{"compound": "Nd2BiN(110)", "space_group": "P4/nmm, No. 129", "system": "terminated by half a plane of Nd over NdBiN", "method": "r²SCAN+rVV10", "work function Φ [eV]": 2.5}
{"compound": "Y2MgZn3(10-14)", "space_group": "P-3m1, No. 164", "method": "r2SCAN", "work function Φ [eV]": 3.6}
{"compound": "V6GaSi(100)", "space_group": "Pm-3, No. 200", "system": "terminated by V2Ga over V", "method": "r2SCAN", "work function Φ [eV]": 4.6}
{"compound": "SiTe", "space_group": "P-3m1", "system": "sheet, 1 layer", "method": "MS-PBEl", "work function Φ [eV]": 3.6}
{"compound": "SrScSn(100)", "space_group": "P4/nmm, No. 129", "system": "film 11.9 angstroms in thickness", "method": "r²SCAN+SOC", "work function Φ [eV]": 3.3}
{"compound": "Rh6Zn5Si", "space_group": "Immm", "system": "(001) surface, ending in Zn over Rh2Zn", "method": "r2SCAN", "work function Φ [eV]": 4.7}
{"compound": "chalcopyrite CdSnAs2(101)", "space_group": "I-42d, No. 122", "system": "terminated by half a plane of Cd over As and Cd", "method": "r²SCAN+rVV10", "work function Φ [eV]": 4.1}
{"compound": "Y5NiAu4(101)", "space_group": "P4/mmm, No. 123", "system": "film 3.4 angstroms in thickness", "method": "AM05", "work function Φ [eV]": 2.6}
{"compound": "NbMo2S2Se4", "space_group": "Cm, No. 8", "system": "2D sheet, 2L", "method": "HSE12s", "work function Φ [eV]": 5.9}
{"compound": "Hf2TaGe2(100)", "space_group": "P4/mbm, No. 127", "system": "film 10.3 angstroms in thickness", "method": "optB86b-vdW", "work function Φ [eV]": 4.2}
{"compound": "MnPdGe(10-10)", "space_group": "P-62m, No. 189", "system": "terminated by Mn over Ge", "method": "r2SCAN", "work function Φ [eV]": 4.4}
{"compound": "Y4Ge3(211)", "space_group": "I-43d, No. 220", "system": "terminated by Y over Ge", "method": "r2SCAN", "work function Φ [eV]": 2.8}
{"compound": "MnFeGa", "space_group": "I4mm", "system": "(110) surface, 3.7 Å film", "method": "r2SCAN", "remark": "doubtful", "work function Φ [eV]": 4.1}
{"compound": "Bi2InS4", "space_group": "R-3m", "system": "(0001) surface", "method": "r²SCAN+rVV10", "work function Φ [eV]": 5.0}
{"compound": "V4WMo3(011)", "space_group": "Pmmm, No. 47", "system": "terminated by VW over VMo", "method": "r2SCAN", "work function Φ [eV]": 4.0}
{"compound": "TaNb3Mo(100)", "space_group": "P-1, No. 2", "system": "film 10.3 angstroms in thickness", "method": "r²SCAN+SOC", "work function Φ [eV]": 3.8}